Ir2NiO6 (P42/mnm) was studied in DFT-HSE06, where its magnetic moment equals 2.02 μB per formula unit. Within r2SCAN+rVV10, Nd₂Ti₃O₈Br₂ (Pbcn, orthorhombic) (remark: 4f moments left out) is found to have a total magnetic moment of 0.00 μB/formula unit. NbOCl2 (C2) was studied in r2SCAN+D4, where its total magnetic moment equals 0.00 μB per formula unit. magnetoplumbite-type lead hexaaluminate was studied in DFT-r2SCAN, where its magnetic moment equals 0.00 μB/formula unit. Within r2SCAN+rVV10, antimony mononitride (Pmn2₁, orthorhombic) is found to have a magnetic moment per formula unit of 0.00 μB. Within r2SCAN+rVV10, SiTeSe (I2₁2₁2₁, orthorhombic) is found to have a net magnetisation per formula unit of 0.00 μB. Within DFT-r2SCAN, GdAuZn₂ (Fm-3m, cubic) is found to have a total magnetic moment of 0.00 μB per formula unit. V₂Ni₂₁B₆ (Fm-3m, cubic) was studied in DFT-PBE, where its total spin moment equals 0.00 μB per formula unit. Within DFT-r2SCAN, B₃O₃N (P6₃/m, hexagonal) is found to have a total magnetic moment per formula unit of 0.00 μB. Within DFT-r2SCAN, TaVH₂ (P2/m, monoclinic) is found to have a magnetic moment of 0.00 μB/formula unit. La₇YCo₃ (P3m1, trigonal) was studied in DFT-r2SCAN, where its net magnetisation per formula unit equals 0.49 μB. MnInSn₂Se₅ (Cmc2₁, orthorhombic) was studied in r2SCAN+rVV10, where its magnetic moment equals 4.00 μB/formula unit. Ca₃Mn₂P₄ (C2/m, monoclinic) was studied in DFT-r2SCAN, where its total magnetic moment equals 0.00 μB/formula unit. Within DFT-r2SCAN, ThCoBeGa₂ (I4mm, tetragonal) is found to have a net magnetisation per formula unit of 0.00 μB. Within DFT-r2SCAN, VFe₂Co₃H₃ (P31m, trigonal) is found to have a magnetic moment of 7.41 μB/formula unit. Within r2SCAN+U, manganese orthotitanate spinel (Fd-3m, cubic) is found to have a total spin moment of 0.00 μB/formula unit.